Simulation summary

compound & symmetry & case & functional & Eg (paramagnetic, DMFT optics) [eV] & DMFT-calculated reflectivity R at λ = 633 nm [%] & DMFT absorption coefficient at 633 nm [per μm] & photon energy at α = 5 × 10⁴ cm⁻¹ for an insulator in DMFT [eV] & α_sol (200 nm film, DMFT) [%] \\
\hline
MoTiLaCaO6 & P21, No. 4 & double counting: following, bands: r2scan, kelvin: 600, wavelength: 633 & r2SCAN+DMFT at 600 K with no U on the anions & 1.3 & 17 & 8.3 & 1.7 & 43 \\